First-principles data

[r2SCAN+U] Cu4VCl6F (No. 8): per-atom electron population of the occupied F(2p) states = 5.7, mean energy of the filled fluorine 2p states measured from the Fermi level = -6.02 eV
[r²SCAN] La4PtAl (No. 11): per-atom electron population of the occupied Al(3p) states = 2.0, mean energy of the filled aluminum 3p states measured from the Fermi level = -1.31 eV
[r²SCAN] NaAg2F4 (I41/amd): per-atom electron population of the occupied Ag(4d) states = 9.6, mean energy of the filled silver 4d states measured from the Fermi level = -2.23 eV, per-atom electron population of the occupied F(2p) states = 5.7, mean energy of the filled fluorine 2p states measured from the Fermi level = -3.68 eV
[r²SCAN] Sc3Ir (No. 63): per-atom electron population of the occupied Sc(3d) states = 1.8, mean energy of the filled scandium 3d states measured from the Fermi level = -1.77 eV, per-atom electron population of the occupied Ir(5d) states = 8.1, mean energy of the filled iridium 5d states measured from the Fermi level = -3.19 eV
[r²SCAN] LaAuIn2 (I4/mmm): per-atom electron population of the occupied La(5d) states = 2.4, mean energy of the filled lanthanum 5d states measured from the Fermi level = -2.47 eV, per-atom electron population of the occupied La(4f) states = 0.2, mean energy of the filled lanthanum 4f states measured from the Fermi level = -1.99 eV, per-atom electron population of the occupied Au(5d) states = 9.6, mean energy of the filled gold 5d states measured from the Fermi level = -4.68 eV
[r2SCAN+U] MgW2O6 (No. 31): per-atom electron population of the occupied W(5d) states = 3.2, barycentre of the filled part of the W 5d band referenced to the valence band edge Ev = -5.51 eV, per-atom electron population of the occupied O(2p) states = 5.0, barycentre of the filled part of the O 2p band referenced to the valence band edge Ev = -4.93 eV
[r²SCAN] AgIn5 (No. 65): per-atom electron population of the occupied Ag(4d) states = 9.8, mean energy of the filled silver 4d states measured from the Fermi level = -4.90 eV, per-atom electron population of the occupied In(5s) states = 1.3, mean energy of the filled indium 5s states measured from the Fermi level = -4.68 eV, per-atom electron population of the occupied In(5p) states = 1.8, mean energy of the filled indium 5p states measured from the Fermi level = -3.66 eV
[r2SCAN+rVV10] Cs2LiAsS4 (No. 70): per-atom electron population of the occupied Cs(5p) states = 6.0, barycentre of the filled part of the Cs 5p band referenced to the valence band edge Ev = -7.62 eV, per-atom electron population of the occupied As(4s) states = 1.4, barycentre of the filled part of the As 4s band referenced to the valence band edge Ev = -12.67 eV, per-atom electron population of the occupied As(4p) states = 2.8, per-atom electron population of the occupied S(3p) states = 4.9